Calculated properties

IrMg3 (No. 185) by r2SCAN → resistivity at 300 K with current parallel to a 12 μΩ·cm, c-axis resistivity at 300 K 13 μΩ·cm
Ru6Nb7B8 (No. 175) by r2SCAN → resistivity at 300 K with current parallel to a 160 μΩ·cm, c-axis resistivity at 300 K 38 μΩ·cm
Ir4SiP (No. 123) by PBEsol+SOC → resistivity at 300 K with current parallel to a 8.3 μΩ·cm, c-axis resistivity at 300 K 8.9 μΩ·cm
Au3Hf (No. 59) by r2SCAN → resistivity at 300 K with current parallel to a 22 μΩ·cm, resistivity ρb at T = 300 K 15 μΩ·cm, c-axis resistivity at 300 K 35 μΩ·cm
Mg2LaSb2 (No. 164) by r2SCAN → resistivity at 300 K with current parallel to a 44 μΩ·cm, c-axis resistivity at 300 K 550 μΩ·cm
MoCoP2 (P63/mmc) by r2SCAN → resistivity at 300 K with current parallel to a 30 μΩ·cm, c-axis resistivity at 300 K 22 μΩ·cm